First-principles data

Q: What does r2SCAN with HSE06 band edges give for a Fe-on-Mo substitution (FeMo) in BaMo₄O₈(PO₄)₂ [I-42m] (remark: further charges may be stable)?
A: The emission FWHM at room temperature for electron capture in charge state 0 is 0.64 eV.

Q: What does r2SCAN+U give for UW₃O₁₁ [Pmma]?
A: The closest W–O contact distance is 1.82 angstrom and the closest U–O contact distance is 1.96 angstrom.